Computed values

Compound; Symmetry; Method; Result
BaZrAs; P4/nmm; r2SCAN+rVV10; "Bader partial charge averaged over Ba sites 1.00 e; Bader partial charge averaged over Zr sites 0.91 e; Bader partial charge averaged over As sites -1.91 e"
MnCoP2; Pmn21; DFT-r2SCAN; "Bader partial charge averaged over Mn sites 0.69 e; Bader partial charge averaged over Co sites 0.21 e; Bader partial charge averaged over P sites -0.45 e"
Na₆RaO₄; P4₂/nmc; DFT-r2SCAN; "Bader partial charge averaged over Na sites 0.83 e; Bader partial charge averaged over Ra sites 1.40 e; Bader partial charge averaged over O sites -1.59 e"
Y₃IrCu₂Al₃; P6̄2m; DFT-r2SCAN; "Bader partial charge averaged over Y sites 1.60 e; Bader partial charge averaged over Ir sites -4.17 e; Bader partial charge averaged over Cu sites -1.67 e; Bader partial charge averaged over Al sites 0.91 e"
Ta₂AlB; P6₃/mmc; DFT-r2SCAN; "Bader partial charge averaged over Ta sites 1.01 e; Bader partial charge averaged over Al sites -0.25 e; Bader partial charge averaged over B sites -1.77 e"
LiTb₂CuO₂Se₂; P4̄m2; DFT-r2SCAN; "Bader partial charge averaged over Li sites 0.87 e; Bader partial charge averaged over Tb sites 2.11 e; Bader partial charge averaged over Cu sites 0.25 e; Bader partial charge averaged over O sites -1.39 e; Bader partial charge averaged over Se sites -1.28 e"
RbRuF₅; C2/c; DFT-r2SCAN; "Bader partial charge averaged over Rb sites 0.94 e; Bader partial charge averaged over Ru sites 2.21 e; Bader partial charge averaged over F sites -0.63 e"
Ca₃Ta₃MoN₈; R3̄m; DFT-r2SCAN; "Bader partial charge averaged over Ca sites 1.44 e; Bader partial charge averaged over Ta sites 2.51 e; Bader partial charge averaged over Mo sites 1.81 e; Bader partial charge averaged over N sites -1.70 e"
C9H7N5; P-1; r2SCAN+rVV10; "Bader partial charge averaged over C sites 0.26 e; Bader partial charge averaged over H sites 0.11 e; Bader partial charge averaged over N sites -0.61 e"
pyrochlore Hg₂Mn₂SF₆; -; r2SCAN+U; "Bader partial charge averaged over Hg sites 0.98 e; Bader partial charge averaged over Mn sites 1.65 e; Bader partial charge averaged over S sites -0.36 e; Bader partial charge averaged over F sites -0.82 e"
CrRuPt₂; P4/mmm; DFT-r2SCAN; "Bader partial charge averaged over Cr sites 1.10 e; Bader partial charge averaged over Ru sites 0.10 e; Bader partial charge averaged over Pt sites -0.60 e"
W₂MoTe₂Se₄; P3m1; r2SCAN+rVV10; "Bader partial charge averaged over W sites 1.19 e; Bader partial charge averaged over Mo sites 0.62 e; Bader partial charge averaged over Te sites -0.30 e; Bader partial charge averaged over Se sites -0.60 e"
MnPt5As; P4/mmm; DFT-r2SCAN; "Bader partial charge averaged over Mn sites 1.16 e; Bader partial charge averaged over Pt sites -0.32 e; Bader partial charge averaged over As sites 0.44 e"
Ba2Rh4Sb3As; P-4m2; DFT-r2SCAN; "Bader partial charge averaged over Ba sites 1.26 e; Bader partial charge averaged over Rh sites -0.60 e; Bader partial charge averaged over Sb sites 0.06 e; Bader partial charge averaged over As sites -0.32 e"
Sc₄Ru₅Sn; P4/mmm; DFT-r2SCAN; "Bader partial charge averaged over Sc sites 1.50 e; Bader partial charge averaged over Ru sites -1.31 e; Bader partial charge averaged over Sn sites 0.55 e"
Ba₃SrS₄; Cmmm; r2SCAN+rVV10; "Bader partial charge averaged over Ba sites 1.46 e; Bader partial charge averaged over Sr sites 1.54 e; Bader partial charge averaged over S sites -1.48 e"
BiSe₂ (bismuth diselenide); P1; r2SCAN+rVV10; "Bader partial charge averaged over Bi sites 1.11 e; Bader partial charge averaged over Se sites -0.56 e"
Sc₃InB₄; Pmmm; DFT-r2SCAN; "Bader partial charge averaged over Sc sites 1.53 e; Bader partial charge averaged over In sites -0.79 e; Bader partial charge averaged over B sites -0.95 e"
Ba₃Pd₂ScO₉; P3̄m1; DFT-r2SCAN; "Bader partial charge averaged over Ba sites 1.59 e; Bader partial charge averaged over Pd sites 1.57 e; Bader partial charge averaged over Sc sites 2.07 e; Bader partial charge averaged over O sites -1.11 e"
Hf₆WSb₂; P6̄2m; DFT-r2SCAN; "Bader partial charge averaged over Hf sites 1.02 e; Bader partial charge averaged over W sites -2.46 e; Bader partial charge averaged over Sb sites -1.83 e"
K₃Mn₂Br₈; R3̄m; r2SCAN+U+rVV10; "Bader partial charge averaged over K sites 0.88 e; Bader partial charge averaged over Mn sites 1.33 e; Bader partial charge averaged over Br sites -0.66 e"
La₄Rh₂Zn₅; P2/m; DFT-r2SCAN; "Bader partial charge averaged over La sites 1.30 e; Bader partial charge averaged over Rh sites -1.28 e; Bader partial charge averaged over Zn sites -0.53 e"
BaHgSnS₄; Ama2; r2SCAN+rVV10; "Bader partial charge averaged over Ba sites 1.54 e; Bader partial charge averaged over Hg sites 0.59 e; Bader partial charge averaged over Sn sites 1.60 e; Bader partial charge averaged over S sites -0.93 e"
MgZr₄C₃; R3̄m; DFT-r2SCAN; "Bader partial charge averaged over Zr sites 1.59 e; Bader partial charge averaged over C sites -2.10 e"
Fe₅Ni₄; I4/mmm; DFT-r2SCAN; "Bader partial charge averaged over Fe sites 0.23 e; Bader partial charge averaged over Ni sites -0.28 e"
Co₂ZnGa; P4/mmm; DFT-r2SCAN; "Bader partial charge averaged over Co sites -0.21 e; Bader partial charge averaged over Zn sites 0.16 e; Bader partial charge averaged over Ga sites 0.26 e"
TaNiRhCu; I4̄m2; DFT-r2SCAN; "Bader partial charge averaged over Ta sites 1.42 e; Bader partial charge averaged over Ni sites -0.35 e; Bader partial charge averaged over Rh sites -0.88 e; Bader partial charge averaged over Cu sites -0.18 e"
LaPtP; P6̄m2; DFT-r2SCAN; "Bader partial charge averaged over La sites 1.70 e; Bader partial charge averaged over Pt sites -0.95 e; Bader partial charge averaged over P sites -0.75 e"
C12H11Br2HgN3O2; P-1; r2SCAN+rVV10; "Bader partial charge averaged over Hg sites 0.74 e; Bader partial charge averaged over C sites 0.43 e; Bader partial charge averaged over O sites -1.19 e; Bader partial charge averaged over N sites -1.31 e; Bader partial charge averaged over H sites 0.12 e; Bader partial charge averaged over Br sites -0.41 e"
Cs₂SiSe₂S; C2/m; r2SCAN+rVV10; "Bader partial charge averaged over Cs sites 0.81 e; Bader partial charge averaged over Si sites 2.44 e; Bader partial charge averaged over Se sites -1.31 e; Bader partial charge averaged over S sites -1.43 e"
Pd4Pt5Ag2; C2/m; DFT-r2SCAN; "Bader partial charge averaged over Pd sites 0.03 e; Bader partial charge averaged over Pt sites -0.11 e; Bader partial charge averaged over Ag sites 0.22 e"
Zr₄MnZn₃; P4/mmm; DFT-r2SCAN; "Bader partial charge averaged over Zr sites 1.09 e; Bader partial charge averaged over Mn sites -0.99 e; Bader partial charge averaged over Zn sites -1.12 e"